Calculated properties

| compound | space group | case | theory | number of unpaired non-4f electrons (q = +2) | number of unpaired non-4f electrons (q = +1) | number of unpaired non-4f electrons (q = 0) |
|---|---|---|---|---|---|---|
| 2H-CuAlO2 | P63/mmc | Sm on Cu's site | r2SCAN with HSE06 band edges | 0.00 | 1 | 2 |